First-principles data

Ca2AlRuO6 (C2/m) by r2SCAN => energy above the convex hull 0.0 meV per atom, E_coh per atom 5.72 eV atom⁻¹, ρ_calc 4.71 g cm⁻³
Fr₆I₂Cl₃ (No. 12) by r2SCAN+rVV10 => DOS at the Fermi level (SOC included) 0.14 per eV per atom
iron zirconium fluoride (FeZrF₆) (No. 148) by HSE06 => computed direct band gap 3.85 eV, computed E_g^SOC 3.84 eV
scandium nickel arsenide (ScNiAs) (No. 186) by r2SCAN => occupation n_4p per As atom 4.0, centre of gravity of the occupied As 4p states with respect to the Fermi energy -4.71 eV
TlLa5Te4 (I4/m) by r2SCAN+rVV10 => DOS at the Fermi level (SOC included) 0.48 per eV per atom
O3-NaScO₂ (No. 166) by r2SCAN => ε(0) 14.6
Pb₃S₂Se (No. 15) by HISS+SOC => computed E_g 0.39 eV
sodium palladium hydride (Na₂PdH₄) (No. 139) by r2SCAN => principal EFG component V_zz at the Na site -0.29 ×10²¹ V/m², quadrupole asymmetry parameter for sodium 0.00, magnitude of the Na quadrupole coupling constant 0.737 MHz, max. NQR freq. (Na) 0.369 MHz, principal EFG component V_zz at the H site 0.94 ×10²¹ V/m², quadrupole asymmetry parameter for hydrogen 0.01
C₃₂H₂₄Br₄N₈O₁₀Zn (No. 2) by HSE06 => computed E_g 3.26 eV
AlMoO(PO₄)₂ (No. 130), neutral vacancy on the O sublattice (VO), site 4c at 0.25 0.25 0.48, O-rich by r2SCAN+U => change in total magnetization 2 Bohr magnetons
barium yttrium selenide (BaYSe₂) (No. 166) by r2SCAN+rVV10 => bulk elastic modulus 61 GPa
BaSrMgZnN (No. 25), 2 + 2 superlattice by r2SCAN => computed E_g 0.00 eV